Computed values

SnNi (space group #194) | PET-OMat-S (machine-learned potential) | volume of the conventional unit cell (4 atoms): 69.78 Å³ | volume per atom: 17.44 Å³
KRbCl<sub>2</sub> (space group #225) | AFQMC | volume of the conventional unit cell: 444.5 Å³ | number of atoms in the cell: 16
Li<sub>2</sub>Cs<sub>3</sub>GeAsP<sub>2</sub> (space group #21) | rev-vdW-DF2 | volume of the conventional unit cell: 993.2 Å³ | number of atoms in the cell: 36
Ti<sub>5</sub>C<sub>4</sub>N (space group #71) | r2SCAN | volume of the conventional unit cell (Z = 2): 199.8 Å³
SnPdEu (space group #62) | r2SCAN | volume of the conventional unit cell (12 atoms): 284.2 Å³ | volume per atom: 23.68 Å³
hexagonal Laves phase Cr<sub>2</sub>Ta | MACE-MPA-0 (machine-learned potential) | volume of the conventional unit cell (12 atoms): 167.4 Å³
CdMgO<sub>2</sub> (space group #122) | PBEsol | volume of the conventional unit cell: 220.9 Å³ | number of formula units Z: 4 | volume per atom: 13.81 Å³
SnCrAuS3 (space group Cmcm) | r2SCAN | volume of the conventional unit cell (24 atoms): 498.0 Å³
In4NP2As (space group P3m1) | PET-MAD-S 1.6 (machine-learned potential) | volume of the conventional unit cell (8 atoms): 188.7 Å³ | volume per atom: 23.58 Å³
NiCo<sub>3</sub>Si<sub>8</sub> (space group #65) | GFN1-xTB (tight binding) | volume of the conventional unit cell: 333.4 Å³ | number of formula units Z: 2
Fr<sub>6</sub>S<sub>2</sub>IBr (space group #187) | r2SCAN | volume of the conventional unit cell: 551.9 Å³ | number of atoms in the cell: 10
ZnNi<sub>4</sub>U (space group #216) | PBEsol | volume of the conventional unit cell (24 atoms): 309.0 Å³
Al<sub>12</sub>PtLa<sub>4</sub> (space group #229) | r2SCAN | volume of the conventional unit cell (Z = 2): 708.9 Å³ | volume per atom: 20.85 Å³
rock-salt SrTe (space group Fm-3m) | r2SCAN | volume of the conventional unit cell (8 atoms): 301.6 Å³
ZrV2N3 (space group I4/mmm) | PET-OMAD-S (machine-learned potential) | volume of the conventional unit cell: 117.5 Å³ | number of formula units Z: 2
spinel GeSi<sub>2</sub>N<sub>4</sub> | r2SCAN | volume of the conventional unit cell: 490.0 Å³ | number of formula units Z: 8 | volume per atom: 8.750 Å³
Fe<sub>2</sub>HfLa (space group #139) | r2SCAN | volume of the conventional unit cell: 333.0 Å³ | number of formula units Z: 4
CaCO3 (space group Cmcm) | r2SCAN | volume of the conventional unit cell (20 atoms): 291.4 Å³
FeV<sub>5</sub> (space group #65) | PBEsol | volume of the conventional unit cell: 147.1 Å³ | number of atoms in the cell: 12
Sr<sub>3</sub>As<sub>2</sub>O (space group #55) | r2SCAN+rVV10 | volume of the conventional unit cell: 584.6 Å³ | number of atoms in the cell: 24
Ni<sub>2</sub>CoHfSi<sub>4</sub> (space group #6) | PBE | volume of the conventional unit cell: 110.1 Å³ | number of atoms in the cell: 8 | volume per atom: 13.77 Å³
RhZnCu4 (space group F-43m) | PET-MAD-S 1.6 (machine-learned potential) | volume of the conventional unit cell (Z = 4): 297.8 Å³ | volume per atom: 12.41 Å³
BiCsF<sub>6</sub> (space group #148) | PET-MAD-S 1.6 (machine-learned potential) | volume of the conventional unit cell (hexagonal axes): 455.7 Å³ | number of formula units Z: 3
HgCs<sub>2</sub>ClBr<sub>3</sub> (space group #71) | PET-OMAD-S (machine-learned potential) | volume of the conventional unit cell: 521.4 Å³ | number of formula units Z: 2